Simulation summary

r2SCAN+rVV10 gives Tl2AcBiS4 (P2/m) a cell volume per atom of 28.8 Å³ per atom. r2SCAN meta-GGA gives NaPdNp2S4 (Cmcm) a cell volume per atom of 22.9 Å³ per atom. r2SCAN meta-GGA predicts that Cs7(CN)Br6 (Cm) has a cell volume per atom of 37.5 Å³ per atom. DFT (PBEsol) predicts that the cobalt rhodium chloride CoRhCl6 (#148) (remark: doubtful: the run may have ended in a false, metastable or unconverged electronic or spin state) has a cell volume per atom of 19.2 Å³ per atom.